{"compound": "Tl2CrF6", "space_group": "P-3m1", "method": "r²SCAN+U", "hole effective mass mh* in the (001) plane [m₀]": 2.7, "effective mass of holes in the c direction [m₀]": 21}
{"compound": "Gd2S2Te", "space_group": "P-3m1", "method": "CAM-B3LYP", "maximum local spin moment [μ_B]": 6.869}